Computed values

[r2SCAN] Dy6SeO12 (R-3): unit-cell volume (hexagonal axes, Z = 3) = 749.0 Å³
[vdW-DF-cx] La2NiO4 (Fmmm): unit-cell volume (28 atoms) = 366.9 Å³
[r2SCAN+rVV10] LaMn2SnBi5 (P21/m): unit-cell volume (Z = 8) = 2059 Å³
[MACE-MPA-0 (machine-learned potential)] BaPdSnSi2 (I4mm): unit-cell volume (Z = 2) = 228.8 Å³
[SevenNet-l3i5 (machine-learned potential)] Ba2NbSnO6 (P4/mmm): unit-cell volume = 146.9 Å³, number of atoms in the cell = 10
[HSE06] popovite (Cu5O2(AsO4)2): unit-cell volume = 201.8 Å³, number of formula units Z = 1
[MACE-MPA-0 (machine-learned potential)] FeAg12In3 (P4/mmm): unit-cell volume (16 atoms) = 294.4 Å³
[SCAN+rVV10] BaSrTaNbO6 (F-43m): unit-cell volume = 533.7 Å³, number of atoms in the cell = 40
[PET-MAD-S 1.6 (machine-learned potential)] Ta2TiSi2C5 (P3m1): unit-cell volume (10 atoms) = 123.5 Å³
[CHGNet 0.3.0+D3(BJ) (machine-learned potential)] ordered GaP0.5Sb0.5 (P-4m2) (remark: doubtful: it relaxed to a cell whose proportions differ from the given one's by over 8%): unit-cell volume (4 atoms) = 94.89 Å³
[PET-OMat-S (machine-learned potential)] Li3YSb2 (P-3m1): unit-cell volume (Z = 1) = 128.0 Å³
[r2SCAN] CuGaTe2 (I4/mcm): unit-cell volume (16 atoms) = 397.0 Å³, volume per atom = 24.81 Å³
[PET-OMat-S (machine-learned potential)] BaIrRhP2 (I-4m2): unit-cell volume = 202.3 Å³, number of formula units Z = 2
[r2SCAN+U] CrPa(PO4)2 (C2/m): unit-cell volume (24 atoms) = 296.6 Å³
[PBEsol] PtPdSe2S2 (P21/c): unit-cell volume = 249.8 Å³, number of atoms in the cell = 12
[r2SCAN+SOC] Y4Au3Cd (P4/mmm): unit-cell volume (8 atoms) = 189.3 Å³
[PBE] Re2B3 (R-3m): unit-cell volume (hexagonal axes) = 146.2 Å³, number of atoms in the cell = 15
[r2SCAN] Cs2Na3LiF6 (C2): unit-cell volume (24 atoms) = 390.5 Å³
[OFR2] Pt8B3C (P4/mmm): unit-cell volume (Z = 1) = 154.5 Å³, volume per atom = 12.87 Å³
[PET-OMAD-S+D3(BJ) (machine-learned potential)] GaAl2P2Sb (Imm2): unit-cell volume (Z = 2) = 266.7 Å³
[r2SCAN] Pd5HgIn4 (P4/mmm): unit-cell volume (10 atoms) = 174.6 Å³, volume per atom = 17.46 Å³
[PBEsol] ceria (CeO2): unit-cell volume = 157.3 Å³, number of formula units Z = 4
[LDA] corundum-type gallium oxide: unit-cell volume (hexagonal axes, Z = 6) = 291.0 Å³, volume per atom = 9.699 Å³
[PBEsol+D3] Sr2AsCl (R-3m): unit-cell volume (hexagonal axes, Z = 3) = 354.7 Å³
[r2SCAN+rVV10] CmBr2F (R3m): unit-cell volume (hexagonal axes) = 302.6 Å³, number of atoms in the cell = 12
[PET-OMat-S (machine-learned potential)] PtNi5 (P4/mmm): unit-cell volume (6 atoms) = 70.25 Å³
[r2SCAN] HfPt4Zn3 (Pmma): unit-cell volume (16 atoms) = 242.7 Å³
[optPBE-vdW] LaCuPb (P63mc): unit-cell volume = 156.2 Å³, number of formula units Z = 2
[r2SCAN] KRh2As2 (I4/mmm): unit-cell volume = 214.4 Å³, number of atoms in the cell = 10
[LDA] Mg2Zn4TeSSe4 (C2/m): unit-cell volume (Z = 2) = 458.4 Å³
[PET-OMAD-S (machine-learned potential)] BaPt5 (P6/mmm): unit-cell volume (6 atoms) = 113.5 Å³
[PBE] TiMo (Cmmm): unit-cell volume (Z = 2) = 64.09 Å³, volume per atom = 16.02 Å³